First-principles data

With r2SCAN+rVV10, we obtain for CdThI₆ (space group P3̄1m) a heat of formation of -1.10 eV/atom.

With DFT (PBEsol), we obtain for Zn2SeTe (space group Pmc21) a heat of formation of -0.51 eV/atom.

With r2SCAN meta-GGA, we obtain for Ag₂TaNbO₆ (space group C2/m) a heat of formation of -2.17 eV/atom.

With HSE06 hybrid DFT, we obtain for InNbO₄ (space group Cmcm) a heat of formation of -2.22 eV/atom.

Calculations on RbLiBeTe₂ (space group I4̄m2) with r2SCAN+rVV10 yield a heat of formation of -0.91 eV/atom.

Calculations on Na₂AgRhCl₆ (space group Fm3̄m) with PET-OMAD-S (machine-learned potential) yield a heat of formation of -0.99 eV/atom.

With HSE06+D3, we obtain for Os₂Si₃ (space group Pbcn) a heat of formation of -0.65 eV/atom. Experiment gives it a formation enthalpy of -49.5 kcal/mol (298 K).

With r2SCAN meta-GGA, we obtain for Pt₃Ag₂ (space group P3̄m1) a heat of formation of -0.04 eV/atom.

Calculations on Rb₂Np₂S₅ (space group Cmce) with r2SCAN+rVV10 yield a heat of formation of -1.74 eV/atom.

With r2SCAN+rVV10, we obtain for BaAgPS₄ (space group I4̄) a heat of formation of -0.90 eV/atom.

Calculations on La₄Sn₂O (space group I4/mmm) with r2SCAN meta-GGA yield a heat of formation of -1.49 eV/atom.

With r2SCAN meta-GGA, we obtain for AgInF₄ (space group C2/c) a heat of formation of -2.23 eV/atom.

With rMS-RPBEl, we obtain for La₃SO₃ (space group R3̄) (remark: doubtful: it includes the strain energy of another functional's geometry) a heat of formation of -3.00 eV/atom.

With DFT (PBEsol), we obtain for ordered Si₀.₅Ge₀.₅ (space group Iba2) a heat of formation of 0.13 eV/atom.

With r2SCAN meta-GGA, we obtain for CdAl₄As₄S (space group R3m) a heat of formation of -0.68 eV/atom.

Calculations on Ag₄Zn₃Al (space group I4/mmm) with r2SCAN meta-GGA yield a heat of formation of -0.02 eV/atom.

With r2SCAN meta-GGA, we obtain for chalcopyrite CdSnP2 (space group I-42d) a heat of formation of -0.18 eV/atom. As measured, it has a formation enthalpy of -89.8 kJ/mol.

With HSE06 hybrid DFT, we obtain for Na₂LaAg(BO₃)₂ (space group P2₁/c) a heat of formation of -2.33 eV/atom.

With MACE-MPA-0 (machine-learned potential), we obtain for WPtCu (space group P4/nmm) a heat of formation of -0.16 eV/atom.

Calculations on Zn₃AsCl₃ (space group Pm) with r2SCAN meta-GGA yield a heat of formation of -0.96 eV/atom.

With revTPSS, we obtain for Ni31Si12 (space group P321) a heat of formation of -0.55 eV/atom. Experiment gives it a formation enthalpy of -1850 kJ/mol.

Calculations on Mn5Co6Ga (space group Cmmm) with r2SCAN meta-GGA yield a heat of formation of -0.18 eV/atom.

With N12, we obtain for Al₃GaN₂As₂ (space group Cmm2) a heat of formation of -0.34 eV/atom.

With MACE-MPA-0 (machine-learned potential), we obtain for HfScIr₂ (space group Pm3̄m) a heat of formation of -0.99 eV/atom.